formula & space group & theory & result \\
\hline
Ga6NP3Sb2 & P3m1, No. 156 & MACE-MPA-0 (machine-learned potential) & volume of the conventional unit cell 262.6 Å³; number of atoms in the cell 12 \\
Ta2W2O11 & R-3m & PBE+D3(BJ) & unit cell volume (hexagonal axes, 45 atoms) 712.0 Å³ \\
YTeF & R-3m, No. 166 & GGA-PBEsol & cell volume (hexagonal axes, Z = 6) 425.3 Å³ \\
Ca3MgAg2 & P4/mmm & AM05 & unit cell volume 156.0 Å³; number of formula units Z 1 \\